MACE-MPA-0 (machine-learned potential) predicts that tetragonal SnHf₂ (I4/mmm) (ε_biax = +3% in the (001) plane) has a mean atomic volume of 22.4 A^3/atom.
r2SCAN gives monoclinic CoGe (C2/m) a mean atomic volume of 13.0 A^3/atom.
r2SCAN gives trigonal Zr₃CBiN (P3̄m1) a spectral width of the indefinite-permittivity range of 0.00 eV and a mean imaginary part of the interband dielectric function from 800 to 2500 nm of 47.
r2SCAN gives tetragonal Cd₅OTe₄ (I4̄m2) (at a pressure of 1.5 GPa) a volume change of -2.898 %.